DFT results

## GdFe(CN)6·4H2O (Cmcm)
r²SCAN+rVV10 results
maximum phonon frequency: 3757 1/cm
highest zone-center longitudinal optical phonon frequency: 3757 1/cm
phonon band centre: 876 1/cm
Debye temperature from the mean lattice vibrational frequency: 1681 K
largest gap in the phonon spectrum: 1207 1/cm
phonon zero-point energy EZP: 162.9 meV per atom

## β-Ag2Te
r²SCAN results
remark: may be too low, without LO-TO splitting
maximum phonon frequency: 143 1/cm

## CaCuF4 (I4/mcm)
r²SCAN results
maximum phonon frequency: 560 1/cm
highest zone-center longitudinal optical phonon frequency: 560 1/cm
phonon band centre: 269 1/cm
Debye temperature from the mean lattice vibrational frequency: 515 K
largest gap in the phonon spectrum: 41 1/cm
phonon zero-point energy EZP: 50.0 meV per atom

## Tl2CaO2 (R-3m)
r²SCAN+rVV10 results
maximum phonon frequency: 505 1/cm
highest zone-center longitudinal optical phonon frequency: 504 1/cm
phonon band centre: 195 1/cm
Debye temperature from the mean lattice vibrational frequency: 375 K
largest gap in the phonon spectrum: 0 1/cm
phonon zero-point energy EZP: 36.3 meV per atom

## MnBPO (Pmc21)
r²SCAN results
remark: has imaginary modes; may be too low, without LO-TO splitting
maximum phonon frequency: 986 1/cm

## SrCaSn2O6 (Pmc21)
r²SCAN results
maximum phonon frequency: 747 1/cm
phonon band centre: 324 1/cm
Debye temperature from the mean lattice vibrational frequency: 621 K
largest gap in the phonon spectrum: 34 1/cm
phonon zero-point energy EZP: 60.2 meV per atom
gravimetric heat capacity at constant volume (298 K): 0.432 J/(g K)

## Cu2MnSiS4 (I-42m)
r²SCAN results
maximum phonon frequency: 526 1/cm
highest zone-center longitudinal optical phonon frequency: 524 1/cm
phonon band centre: 235 1/cm
Debye temperature from the mean lattice vibrational frequency: 452 K
largest gap in the phonon spectrum: 98 1/cm
phonon zero-point energy EZP: 43.8 meV per atom

## L12 Cu3Ag (Pm-3m)
r²SCAN results
maximum phonon frequency: 237 1/cm
phonon band centre: 147 1/cm
Debye temperature from the mean lattice vibrational frequency: 282 K
largest gap in the phonon spectrum: 0 1/cm
phonon zero-point energy EZP: 27.3 meV per atom
gravimetric heat capacity at constant volume (298 K): 0.319 J/(g K)

## Sr3NF3 (Pm-3m)
r²SCAN results
maximum phonon frequency: 449 1/cm
highest zone-center longitudinal optical phonon frequency: 448 1/cm
phonon band centre: 195 1/cm
Debye temperature from the mean lattice vibrational frequency: 374 K
largest gap in the phonon spectrum: 0 1/cm
phonon zero-point energy EZP: 36.2 meV per atom

## K4PbF6 (R-3c)
r²SCAN results
remark: has imaginary modes
maximum phonon frequency: 372 1/cm

## LiNb3O8 (Cmcm)
r²SCAN results
maximum phonon frequency: 1021 1/cm
highest zone-center longitudinal optical phonon frequency: 1021 1/cm

## SrAgScSe2S (Cmcm)
r²SCAN results
maximum phonon frequency: 318 1/cm
highest zone-center longitudinal optical phonon frequency: 309 1/cm
phonon band centre: 140 1/cm
Debye temperature from the mean lattice vibrational frequency: 269 K
largest gap in the phonon spectrum: 0 1/cm
phonon zero-point energy EZP: 26.1 meV per atom